[DFT (PBEsol)] Cs₆TeSe₅ (P31m) (remark: doubtful): mean electronic relative permittivity = 4.021, long-wavelength refractive index (mean over directions) = 2.005
[r2SCAN+D3(BJ)-ATM] Na₄Be₄AsP₃ (I4mm): mean electronic relative permittivity = 6.812, long-wavelength refractive index (mean over directions) = 2.610
[DFT (PBEsol)] YInSi₂O₇ (C2): mean electronic relative permittivity = 3.405, long-wavelength refractive index (mean over directions) = 1.845
[LDA+U] CoPSe (P2₁3) (remark: doubtful): mean electronic relative permittivity = 20.36, long-wavelength refractive index (mean over directions) = 4.512
[DFT (PBEsol)] spinel ZnIn₂O₄ (Fd3̄m) (remark: doubtful): mean electronic relative permittivity = 4.806, long-wavelength refractive index (mean over directions) = 2.192
[DFT (PBEsol)] CsRbH₂Te₂ (Pm), same cell size and shape as CsRbH₂Se₂: mean electronic relative permittivity = 4.042, long-wavelength refractive index (mean over directions) = 2.010
[DFT (PBEsol)] CaMg₂In₂N₄ (Cm) (remark: doubtful): mean electronic relative permittivity = 7.907, long-wavelength refractive index (mean over directions) = 2.812
[DFT (PBEsol)] Pb₅HgSe₃Te₃ (P3m1) (remark: doubtful): mean electronic relative permittivity = 31.24, long-wavelength refractive index (mean over directions) = 5.590
[DFT (r2SCAN)] KHCl₂ (C2/c): mean electronic relative permittivity = 2.237, long-wavelength refractive index (mean over directions) = 1.496